cubic CdInBr$_3$ (space group #221), gap: HSE06, wavelength: 589, thickness: 500 by an independent-particle absorption spectrum (r2SCAN, shifted to HSE06's gap) => theoretical height of the onset of absorption above the band gap 0.75 eV, refractive index at 589 nm 2.21, birefringence at 589 nm 0.000
double perovskite Ba$_2$ZnMoO$_6$, gap: HSE06, wavelength: 589, thickness: 500 by an independent-particle absorption spectrum (r2SCAN, shifted to HSE06's gap) => theoretical height of the onset of absorption above the band gap 0.24 eV, refractive index at 589 nm 2.34, birefringence at 589 nm 0.000
NaAsTe2 (space group R-3m) by an independent-particle absorption spectrum (r2SCAN+rVV10, shifted to G0W0's gap) => theoretical height of the onset of absorption above the band gap 0.29 eV
monoclinic YScCl$_3$ (space group #12), gap: HSE06, wavelength: 1550, thickness: 500 by an independent-particle absorption spectrum (r2SCAN+rVV10, shifted to HSE06's gap) => theoretical height of the onset of absorption above the band gap 0.02 eV, spread of the onset of absorption between polarisations 0.05 eV
AsSeI (space group Pmn21), gap: own, wavelength: 589, thickness: 500 by r2SCAN meta-GGA => theoretical height of the onset of absorption above the band gap 0.19 eV, theoretical Kane energy of the transition across the least direct gap 1.44 eV, spread of the onset of absorption between polarisations 0.30 eV, absorption coefficient at 589 nm 28.96 per μm, limiting solar efficiency of a film 500 nm thick 27.7 %, refractive index at 589 nm 4.53
Sc4(SO3)(SO4)5 (space group P1), gap: HSE06, wavelength: 589, thickness: 500 by an independent-particle absorption spectrum (r2SCAN, shifted to HSE06's gap) => theoretical height of the onset of absorption above the band gap 0.01 eV, refractive index at 589 nm 1.63, birefringence at 589 nm 0.043
triclinic PtSc$_6$Cl$_{10}$ (space group #2), gap: G0W0, wavelength: 589, thickness: 30 by an independent-particle absorption spectrum (r2SCAN+rVV10, shifted to G0W0's gap) => theoretical height of the onset of absorption above the band gap 0.16 eV, refractive index at 589 nm 2.65, birefringence at 589 nm 0.374
orthorhombic SrPtS (space group #62), gap: HSE06, wavelength: 589, thickness: 500 by an independent-particle absorption spectrum (r2SCAN+rVV10, shifted to HSE06's gap) => theoretical height of the onset of absorption above the band gap 0.06 eV, spread of the onset of absorption between polarisations 0.35 eV, absorption coefficient at 589 nm 8.96 per μm, limiting solar efficiency of a film 500 nm thick 30.7 %, refractive index at 589 nm 3.75, birefringence at 589 nm 0.410